First-principles data

TiMoC (P3m1) by PET-OMat-S (machine-learned potential) -> conventional cell volume (Z = 1) 38.06 Å³
PdGa₂F₅ (P4/mmm) by r2SCAN meta-GGA -> volume of the unit cell 136.4 Å³, number of formula units Z 1, volume per atom 17.05 Å³
CuHf2O5 (P-1) by r2SCAN meta-GGA -> unit-cell volume (Z = 2) 183.8 Å³
YInSi₂O₇ (C2) by HSE06 hybrid DFT -> volume of the conventional unit cell (22 atoms) 273.8 Å³, volume per atom 12.44 Å³